Formula  Space group  Functional  Result
ScYSi2O7  C2  PET-MAD-S 1.6 (machine-learned potential)  conventional cell volume (Z = 2) 267.7 Å³
PbTlPS4  Pnma  r²SCAN+rVV10  conventional cell volume 700.0 Å³; number of formula units Z 4